Computed values

Formula; Symmetry; Case; measured; Method; Remark; Result
monoclinic Ge5Te6; No. 15; -; -; hybrid DFT (HSE06); -; calculated smallest direct band-gap energy E_g,dir 0.85 eV
tetragonal GaCu2BS4; No. 82; n-type conduction; -; HSE06 + SOC; -; "Seebeck coefficient (1e+18 cm⁻³ doping, 600 K) -582 μV/K; Seebeck coefficient (1e+19 cm⁻³ doping, 600 K) -388 μV/K; Seebeck coefficient (1e+20 cm⁻³ doping, 600 K) -222 μV/K; Seebeck coefficient (1e+21 cm⁻³ doping, 600 K) -101 μV/K"
rhombohedral CoAg2Ru2; No. 160; UUD spin structure; -; DFT (r2SCAN); -; "DOS near E_F (about ±0.4 eV) 0.779 states/eV per atom; spin polarization P close to the Fermi level -5.06 %; largest on-site spin moment 2.010 μB; total energy relative to the calculation initialised with parallel magnetic moments 1.443 meV per Co atom"
trigonal In3NiRh2; No. 164; (10-10) slab, slab thickness = 11.6 Å; -; PET-OMat-S (machine-learned potential); -; surface formation energy 1.07 J m-2
KHoS2; R-3m; electrons; -; r2SCAN + SOC; -; "largest ratio of power factor to scattering time at 300 K 12 ×10¹⁰ W/(m K² s); largest ratio of power factor to scattering time at 600 K 34 ×10¹⁰ W/(m K² s); largest ratio of power factor to scattering time at 900 K 62 ×10¹⁰ W/(m K² s)"
monoclinic FeLaN3; No. 12; -; -; DFT (r2SCAN); -; "electron occupation of the 2p subshell per nitrogen atom 3.6; N 2p-band center vs. VBM (occupied states) -5.32 eV"
cubic ZnCd3S4; No. 215; S vacancy, under the most favorable growth conditions for the defect; -; r2SCAN with HSE06 band edges; -; defect formation enthalpy with the Fermi energy at midgap 1.11 eV
orthorhombic Ru5V3; No. 65; -; -; DFT (r2SCAN); -; "CIE 1976 lightness 86; CIE 1976 a* coordinate 0.00; colour coordinate b* -1; C* (CIELAB color) 1"
triclinic C22H30N4O6; No. 2; -; -; r2SCAN+rVV10; -; hole eff. mass (a direction) 0.63 m_e
tetragonal Pt2Ru4MoTa; No. 139; -; -; DFT (r2SCAN); -; heat of formation -0.34 eV per atom
Pnnm CuSe2(010) on P42/mnm SnO2(101); -; -; -; r2SCAN+rVV10; this method failed a lab check: work of separation; work of separation W_sep 0.491 J m-2
L12 Cu3Au; Pm-3m; -; formation enthalpy -26.8 kJ/mol (L12); AM05; -; heat of formation -0.05 eV per atom